Crystal, Functional, Remark, Result
cubic YN (100) with a cubic BaO (100) overlayer, r2SCAN+rVV10 with HSE06 band edges, -, VBO (BaO relative to YN) -1.24 eV; CBO (BaO relative to YN) 0.919 eV
kesterite Cu2ZnSnS4 (001) with a cubic Cs2PbCl6 (100) overlayer, r2SCAN+rVV10 with HSE06 band edges, -, VBO (Cs2PbCl6 relative to Cu2ZnSnS4) -1.38 eV; CBO (Cs2PbCl6 relative to Cu2ZnSnS4) -0.284 eV
rhombohedral Sb2Te3 (0001) with a tetragonal Ba4As2O (001) overlayer, r2SCAN+rVV10 with HSE06 band edges, -, VBO (Ba4As2O relative to Sb2Te3) 0.0638 eV; CBO (Ba4As2O relative to Sb2Te3) 0.985 eV
"P42/nmc Zn3P2(100) on Fd-3m Si(110), fit 3", r2SCAN+rVV10 with HSE06 band edges, -, VBO (Zn3P2 relative to Si) 0.00927 eV; CBO (Zn3P2 relative to Si) 0.0649 eV
P-3m1 BaMg2Sb2(0001) on P63/mmc MoSe2(0001), r2SCAN+rVV10 with HSE06 band edges, -, VBO (BaMg2Sb2 relative to MoSe2) 0.928 eV; CBO (BaMg2Sb2 relative to MoSe2) 0.693 eV
monoclinic Y2SiO5 (20-1) with a cubic Si (110) overlayer, r2SCAN+rVV10 with HSE06 band edges, -, VBO (Si relative to Y2SiO5) 4.31 eV; CBO (Si relative to Y2SiO5) -1.13 eV
monoclinic Y2SiO5 (10-1) with a zircon-type HfSiO4 (100) overlayer, r2SCAN+rVV10 with HSE06 band edges, -, VBO (HfSiO4 relative to Y2SiO5) -0.22 eV; CBO (HfSiO4 relative to Y2SiO5) 0.51 eV
tetragonal SnO2 (100) with a trigonal Se (10-10) overlayer, r2SCAN+rVV10 with HSE06 band edges, -, VBO (Se relative to SnO2) 2.87 eV; CBO (Se relative to SnO2) 1.59 eV
cubic InP (110) with a tetragonal ZnGeAs2 (101) overlayer, r2SCAN+rVV10 with HSE06 band edges, -, VBO (ZnGeAs2 relative to InP) 0.50 eV; CBO (ZnGeAs2 relative to InP) 0.14 eV
R-3c Al2O3(01-12) on C2/m MnPS3(001), r2SCAN+rVV10 with HSE06 band edges, -, VBO (Al2O3 relative to MnPS3) -1.33 eV; CBO (Al2O3 relative to MnPS3) 3.88 eV
"trigonal SiO2 (10-11) with a tetragonal Cu2HgSiTe4 (110) overlayer, fit 2", r2SCAN+rVV10 with HSE06 band edges, -, VBO (Cu2HgSiTe4 relative to SiO2) 6.16 eV; CBO (Cu2HgSiTe4 relative to SiO2) -1.01 eV
orthorhombic Rb2S3 (100) with a TiO2 (101) [I4_1/amd] overlayer, r2SCAN+rVV10 with HSE06 band edges, -, VBO (TiO2 relative to Rb2S3) -2.96 eV; CBO (TiO2 relative to Rb2S3) -1.77 eV
P21/m HfSe3(001) on R-3 MnTiO3(10-14), r2SCAN+rVV10 with HSE06 band edges, -, VBO (HfSe3 relative to MnTiO3) 0.319 eV; CBO (HfSe3 relative to MnTiO3) -2.21 eV
rhombohedral NaLuS2 (0001) with a monoclinic LaNbO4 (22-1) overlayer, r2SCAN+rVV10 with HSE06 band edges, -, VBO (LaNbO4 relative to NaLuS2) -3.19 eV; CBO (LaNbO4 relative to NaLuS2) -1.18 eV
X1-La2SiO5 (010) with an orthorhombic GeS (100) overlayer, r2SCAN+rVV10 with HSE06 band edges, -, VBO (GeS relative to La2SiO5) 2.30 eV; CBO (GeS relative to La2SiO5) -2.25 eV
Pnma GdGaO3(100) on P2/c ScNbO4(110), r2SCAN+rVV10 with HSE06 band edges, 4f levels left out, VBO (GdGaO3 relative to ScNbO4) -0.998 eV; CBO (GdGaO3 relative to ScNbO4) -0.310 eV
perovskite YScO3 (100) with a cubic BP (110) overlayer, r2SCAN+rVV10 with HSE06 band edges, -, VBO (BP relative to YScO3) 3.29 eV; CBO (BP relative to YScO3) -1.07 eV
P21 HfZrO4(001) [ferroelectric hafnia (100)] on P-3m1 MgI2(0001), r2SCAN+rVV10 with HSE06 band edges, -, VBO (HfZrO4 relative to MgI2) -2.08 eV; CBO (HfZrO4 relative to MgI2) -0.50 eV
"monoclinic Li3TaO4 (010) with a PbFCl-type LaSF (101) overlayer, fit 4", r2SCAN+rVV10 with HSE06 band edges, -, VBO (LaSF relative to Li3TaO4) 1.60 eV; CBO (LaSF relative to Li3TaO4) -2.20 eV
zircon-type ZrSiO4 (100) with a tetragonal PbTiO3 (100) overlayer, r2SCAN+rVV10 with HSE06 band edges, -, VBO (PbTiO3 relative to ZrSiO4) 1.41 eV; CBO (PbTiO3 relative to ZrSiO4) -2.23 eV
SnSe (100) [Pnma] with a trigonal MgBr2 (0001) overlayer, r2SCAN+rVV10 with HSE06 band edges, -, VBO (MgBr2 relative to SnSe) -3.25 eV; CBO (MgBr2 relative to SnSe) 1.23 eV
C2/c BiO2(111) on F-43m BeS(110), r2SCAN+rVV10 with HSE06 band edges, -, VBO (BiO2 relative to BeS) -1.29 eV; CBO (BiO2 relative to BeS) -3.06 eV
"F-43m BeS(110) on Fm-3m CaO(100), fit 2", r2SCAN+rVV10 with HSE06 band edges, -, VBO (BeS relative to CaO) 1.49 eV; CBO (BeS relative to CaO) 0.259 eV
Fm-3m NaF(100) on P-3m1 HfS2(0001), r2SCAN+rVV10 with HSE06 band edges, -, VBO (NaF relative to HfS2) -1.97 eV; CBO (NaF relative to HfS2) 5.02 eV